First-principles data

ordered In0.5Al0.5Te (C2/m) | DFT-PBEsol | volume of the unit cell (8 atoms): 218.6 Å³
cubic BiLi3 | DFT (r2SCAN) | volume of the unit cell (16 atoms): 304.1 Å³